La2ScAlO6 (space group No. 148) by DFT (r2SCAN) -> unit cell volume (hexagonal axes, Z = 3) 361.8 Å³
PbBe2Ge2O7 (space group No. 31) by DFT (r2SCAN) -> unit cell volume (Z = 2) 280.1 Å³
VReNi3Si (space group No. 160) by DFT (r2SCAN) -> unit cell volume (hexagonal axes) 207.0 Å³, number of formula units Z 3
In3AlNAs3 (space group Cm) by PET-OMat-S (machine-learned potential) -> volume of the unit cell 385.4 Å³, number of formula units Z 2, volume per atom 24.09 Å³
Ta2CrRu3 (space group R-3m) by SevenNet-l3i5 (machine-learned potential) -> volume of the unit cell (hexagonal axes, 18 atoms) 272.8 Å³, volume per atom 15.16 Å³
InAlP2 (space group No. 26) by PET-OMat-S+D3(BJ) (machine-learned potential) -> unit cell volume 181.5 Å³, number of atoms in the cell 8
brookite TiO2 (space group No. 61) by PET-OMAD-S (machine-learned potential) -> cell volume V (Z = 8) 255.1 Å³
MgNi4P2 (space group No. 166) by SevenNet-0 (machine-learned potential) -> volume of the unit cell (hexagonal axes) 269.1 Å³, number of formula units Z 3